Calculated properties

crystal & space group & system & method & remark & adsorption energy E$_{ads}$ of H at the HSE06 level [eV] \\
\hline
orthorhombic zirconium molybdenum nitride ZrMoN$_2$ (101) & Pnma & - & the study of adsorption in HSE06 (starting from r²SCAN's structures) & - & -1.21 \\
tetragonal copper magnesium tin telluride Cu$_2$MgSnTe$_4$ (102) & I-42m & slab: large & the study of adsorption in HSE06 (starting from r²SCAN+rVV10's structures) & at this coverage & 0.05 \\
monoclinic barium chromium sulfide BaCr$_4$S$_7$ (120) & P2$_1$/c & - & the study of adsorption in HSE06 (starting from r²SCAN's structures) & - & -0.88 \\